[r²SCAN+rVV10 and r²SCAN] Au2BaSe4Sn (C2221, no. 20): elastic constant C44 = 9.0 GPa, elastic constant C55 = 19.8 GPa, elastic constant C66 = 16.1 GPa
[DFT (r2SCAN)] O8Ti3Zn2 (C2/m, no. 12): elastic constant C44 = 81.2 GPa, elastic constant C55 = 52.6 GPa, elastic constant C66 = 37.9 GPa, elastic constant C15 = 3.1 GPa, elastic constant C25 = -28.2 GPa, elastic constant C35 = -49.0 GPa
[DFT (r2SCAN)] Al4CrNi15 (P4/mmm, no. 123): elastic constant C11 = 281 GPa, elastic constant C12 = 163 GPa, elastic constant C13 = 162 GPa, elastic constant C33 = 280 GPa, elastic constant C44 = 150 GPa, elastic constant C66 = 149 GPa
[DFT (r2SCAN)] MoNb2Ti4 (P-1, no. 2): elastic constant C11 = 211 GPa, elastic constant C12 = 106 GPa, elastic constant C13 = 89.2 GPa, elastic constant C22 = 212 GPa, elastic constant C23 = 117 GPa, elastic constant C33 = 223 GPa
[DFT (r2SCAN)] Ba4SrCa3 (Pmn21): elastic constant C44 = 7.3 GPa, elastic constant C55 = 6.0 GPa, elastic constant C66 = 7.0 GPa
[DFT (r2SCAN)] La2Mn3FeSi4 (P-4m2): elastic constant C11 = 179 GPa, elastic constant C12 = 33.0 GPa, elastic constant C13 = 59.1 GPa, elastic constant C33 = 165 GPa, elastic constant C44 = 87.9 GPa, elastic constant C66 = 75.6 GPa
[DFT (r2SCAN)] Mg2NdNi9 (R-3m, no. 166): elastic constant C11 = 233 GPa, elastic constant C12 = 106 GPa, elastic constant C13 = 86.9 GPa, elastic constant C33 = 271 GPa, elastic constant C44 = 67.0 GPa, elastic constant C14 = 10.8 GPa
[DFT (r2SCAN)] Al11W4 (P-1, no. 2): elastic constant C44 = 58.8 GPa, elastic constant C55 = 98.0 GPa, elastic constant C66 = 77.1 GPa, elastic constant C14 = -7.9 GPa, elastic constant C15 = -13.5 GPa, elastic constant C16 = -17.6 GPa
[DFT (r2SCAN)] OPbZr3 (Cmcm, no. 63): elastic constant C11 = 166 GPa, elastic constant C12 = 113 GPa, elastic constant C13 = 128 GPa, elastic constant C22 = 174 GPa, elastic constant C23 = 101 GPa, elastic constant C33 = 208 GPa
[DFT (r2SCAN)] ordered Sn0.5Ge0.5O2 (Cmmm, no. 65): elastic constant C44 = 84.4 GPa, elastic constant C55 = 163 GPa, elastic constant C66 = 54.3 GPa
[DFT (r2SCAN)] LuBi3O6 (R-3): elastic constant C11 = 104 GPa, elastic constant C12 = 26.6 GPa, elastic constant C13 = 44.2 GPa, elastic constant C33 = 107 GPa, elastic constant C44 = 35.0 GPa, elastic constant C14 = -0.4 GPa
[DFT (r2SCAN)] AuNiY (C2/m, no. 12): elastic constant C44 = 34.3 GPa, elastic constant C55 = 42.5 GPa, elastic constant C66 = 42.7 GPa, elastic constant C15 = 4.5 GPa, elastic constant C25 = 15.1 GPa, elastic constant C35 = 2.6 GPa
[DFT (r2SCAN)] AuY5 (C2/m, no. 12): elastic constant C44 = 32.7 GPa, elastic constant C55 = 26.2 GPa, elastic constant C66 = 31.3 GPa, elastic constant C15 = -4.1 GPa, elastic constant C25 = -4.2 GPa, elastic constant C35 = 9.4 GPa
[DFT (r2SCAN)] La5Ru3Zn2 (I213, no. 199): elastic constant C11 = 109 GPa, elastic constant C12 = 55.4 GPa, elastic constant C44 = 15.2 GPa
[DFT (r2SCAN)] SrMgCuGa2 (Imm2): elastic constant C11 = 99.1 GPa, elastic constant C12 = 24.0 GPa, elastic constant C13 = 40.0 GPa, elastic constant C22 = 104 GPa, elastic constant C23 = 44.7 GPa, elastic constant C33 = 86.8 GPa
[DFT (r2SCAN)] RuTaZr (Cmcm, no. 63): elastic constant C11 = 351 GPa, elastic constant C12 = 107 GPa, elastic constant C13 = 136 GPa, elastic constant C22 = 309 GPa, elastic constant C23 = 144 GPa, elastic constant C33 = 325 GPa